r²SCAN predicts that Ca3Ag3Sb2As (P-62m) has an electric field gradient Vzz at Ca of 0.66 ×10²¹ V/m², a ηQ(Ca) of 0.12, an unsigned quadrupole coupling constant (QCC) of Ca of 0.651 MHz, a highest Ca NQR frequency of 0.139 MHz and an electric field gradient Vzz at Ag of 2.64 ×10²¹ V/m². r²SCAN predicts that Ag2FeSnS4 (I-42m) has an electric field gradient Vzz at S of 11.4 ×10²¹ V/m², a ηQ(S) of 0.29, an unsigned quadrupole coupling constant (QCC) of S of 19.1 MHz and a highest S NQR frequency of 9.69 MHz. r²SCAN gives NbNiPt2 (Pmmn) an electric field gradient Vzz at Nb of 4.22 ×10²¹ V/m², a ηQ(Nb) of 0.11, an unsigned quadrupole coupling constant (QCC) of Nb of 32.6 MHz, a highest Nb NQR frequency of 5.43 MHz, an electric field gradient Vzz at Ni of 3.94 ×10²¹ V/m² and a ηQ(Ni) of 0.43. r²SCAN predicts that MnNiPd2 (P4/mmm, no. 123) has an electric field gradient Vzz at Mn of -0.75 ×10²¹ V/m², a ηQ(Mn) of 0.00, an unsigned quadrupole coupling constant (QCC) of Mn of 5.97 MHz, a highest Mn NQR frequency of 1.79 MHz, an electric field gradient Vzz at Ni of 2.14 ×10²¹ V/m² and a ηQ(Ni) of 0.00. r2SCAN+rVV10 gives CsCd2InBr8 (P-1, no. 2) an electric field gradient Vzz at Cs of -6.03 ×10²¹ V/m², a ηQ(Cs) of 0.29, an unsigned quadrupole coupling constant (QCC) of Cs of 0.500 MHz, a highest Cs NQR frequency of 0.106 MHz, an electric field gradient Vzz at Cd of 3.36 ×10²¹ V/m² and a ηQ(Cd) of 0.70. r²SCAN predicts that GdAg2O4 (C2/c, no. 15) has an electric field gradient Vzz at Gd of 2.37 ×10²¹ V/m², a ηQ(Gd) of 0.05, an unsigned quadrupole coupling constant (QCC) of Gd of 72.9 MHz and a highest Gd NQR frequency of 36.5 MHz. r²SCAN predicts that Cu3AsS4 (P-43m, no. 215) has an electric field gradient Vzz at Cu of 4.13 ×10²¹ V/m², a ηQ(Cu) of 0.00, an unsigned quadrupole coupling constant (QCC) of Cu of 22.0 MHz, a highest Cu NQR frequency of 11.0 MHz, an electric field gradient Vzz at As of 0.00 ×10²¹ V/m² and an electric field gradient Vzz at S of 18.4 ×10²¹ V/m². r²SCAN predicts that Y3Sc3In2 (Pmmm, no. 47) has an electric field gradient Vzz at In of -1.84 ×10²¹ V/m², a ηQ(In) of 0.90, an unsigned quadrupole coupling constant (QCC) of In of 34.3 MHz and a highest In NQR frequency of 5.33 MHz. r2SCAN+U+rVV10 predicts that Mg3CrBr8 (C2/m, no. 12) has an electric field gradient Vzz at Cr of 10.5 ×10²¹ V/m², a ηQ(Cr) of 0.04, an unsigned quadrupole coupling constant (QCC) of Cr of 37.9 MHz and a highest Cr NQR frequency of 19.0 MHz. r²SCAN predicts that BaAu2Ge2 (I4/mmm) has an electric field gradient Vzz at Ba of -1.22 ×10²¹ V/m², a ηQ(Ba) of 0.00, an unsigned quadrupole coupling constant (QCC) of Ba of 6.96 MHz, a highest Ba NQR frequency of 3.48 MHz, an electric field gradient Vzz at Ge of 5.35 ×10²¹ V/m² and a ηQ(Ge) of 0.00. r2SCAN+rVV10 gives TaV3Te8 (R-3m, no. 166) an electric field gradient Vzz at Ta of -19.5 ×10²¹ V/m², a ηQ(Ta) of 0.00, an unsigned quadrupole coupling constant (QCC) of Ta of 1493 MHz, a highest Ta NQR frequency of 320 MHz, an electric field gradient Vzz at V of -3.47 ×10²¹ V/m² and a ηQ(V) of 0.64. r²SCAN gives HfTaCo (Fmmm, no. 69) an electric field gradient Vzz at Hf of -25.6 ×10²¹ V/m², a ηQ(Hf) of 0.95, an unsigned quadrupole coupling constant (QCC) of Hf of 2086 MHz, a highest Hf NQR frequency of 403 MHz, an electric field gradient Vzz at Ta of 8.10 ×10²¹ V/m² and a ηQ(Ta) of 0.29. r²SCAN gives Tl2RuCl2F4 (P-1, no. 2) an electric field gradient Vzz at Cl of 14.6 ×10²¹ V/m², a ηQ(Cl) of 0.33, an unsigned quadrupole coupling constant (QCC) of Cl of 28.8 MHz and a highest Cl NQR frequency of 14.7 MHz. r²SCAN predicts that Na2Cu2MnS4 (C2/m, no. 12) has an electric field gradient Vzz at Na of -0.37 ×10²¹ V/m², a ηQ(Na) of 0.25, an unsigned quadrupole coupling constant (QCC) of Na of 0.928 MHz, a highest Na NQR frequency of 0.469 MHz, an electric field gradient Vzz at Cu of -3.69 ×10²¹ V/m² and a ηQ(Cu) of 0.79. r²SCAN gives Sr2MgRhO6 (I4/m, no. 87) an electric field gradient Vzz at Sr of -2.74 ×10²¹ V/m², a ηQ(Sr) of 0.00, an unsigned quadrupole coupling constant (QCC) of Sr of 20.2 MHz, a highest Sr NQR frequency of 3.37 MHz, an electric field gradient Vzz at Mg of 0.155 ×10²¹ V/m² and a ηQ(Mg) of 0.00. r²SCAN predicts that LiSr2Ge3 (Fddd, no. 70) has an electric field gradient Vzz at Li of 0.21 ×10²¹ V/m², a ηQ(Li) of 0.05, an unsigned quadrupole coupling constant (QCC) of Li of 0.201 MHz and a highest Li NQR frequency of 0.101 MHz. r²SCAN gives YZrPd2 (P4/mmm, no. 123) an electric field gradient Vzz at Pd of -4.58 ×10²¹ V/m², a ηQ(Pd) of 0.00, an unsigned quadrupole coupling constant (QCC) of Pd of 73.1 MHz and a highest Pd NQR frequency of 21.9 MHz. r²SCAN gives ordered Mg0.5Zn0.5Ir (C2/m, no. 12) an electric field gradient Vzz at Mg of -2.54 ×10²¹ V/m², a ηQ(Mg) of 0.09, an unsigned quadrupole coupling constant (QCC) of Mg of 12.2 MHz, a highest Mg NQR frequency of 3.66 MHz, an electric field gradient Vzz at Zn of -7.71 ×10²¹ V/m² and a ηQ(Zn) of 0.05. r2SCAN+rVV10 predicts that La4SbSeS2 (P2/m, no. 10) has an electric field gradient Vzz at Sb of 0.44 ×10²¹ V/m², a ηQ(Sb) of 0.50, an unsigned quadrupole coupling constant (QCC) of Sb of 5.79 MHz, a highest Sb NQR frequency of 1.66 MHz, an electric field gradient Vzz at Se of -1.98 ×10²¹ V/m² and a ηQ(Se) of 0.76. r²SCAN gives Ca5In2Sn (I4/mcm, no. 140) an electric field gradient Vzz at In of 7.57 ×10²¹ V/m², a ηQ(In) of 0.77, an unsigned quadrupole coupling constant (QCC) of In of 141 MHz, a highest In NQR frequency of 22.4 MHz, an electric field gradient Vzz at Sn of -1.66 ×10²¹ V/m² and a ηQ(Sn) of 0.00. r²SCAN predicts that Cu2C2N3H2Cl2 (Imma, no. 74) has an electric field gradient Vzz at C of -2.15 ×10²¹ V/m², a ηQ(C) of 0.40, an electric field gradient Vzz at H of 2.92 ×10²¹ V/m², a ηQ(H) of 0.09, an unsigned quadrupole coupling constant (QCC) of H of 0.202 MHz and a highest H NQR frequency of 0.156 MHz. r²SCAN predicts that Mn4Sb3Te (P-6m2) has an electric field gradient Vzz at Te of 0.77 ×10²¹ V/m² and a ηQ(Te) of 0.00. r²SCAN gives CaBi2F8 (C2/m, no. 12) an electric field gradient Vzz at Ca of 4.17 ×10²¹ V/m², a ηQ(Ca) of 0.19, an unsigned quadrupole coupling constant (QCC) of Ca of 4.11 MHz, a highest Ca NQR frequency of 0.878 MHz, an electric field gradient Vzz at Bi of 15.5 ×10²¹ V/m² and a ηQ(Bi) of 0.66. r²SCAN predicts that MgCoIn (Pmmm, no. 47) has an electric field gradient Vzz at Mg of 2.79 ×10²¹ V/m², a ηQ(Mg) of 0.67, an unsigned quadrupole coupling constant (QCC) of Mg of 13.4 MHz, a highest Mg NQR frequency of 3.76 MHz, an electric field gradient Vzz at Co of 2.60 ×10²¹ V/m² and a ηQ(Co) of 0.79.